Simulation summary

[r2SCAN meta-GGA] orthorhombic Li2WO4·H2O (space group Ama2, orthorhombic): volume of the unit cell (Z = 4) = 526.8 Å³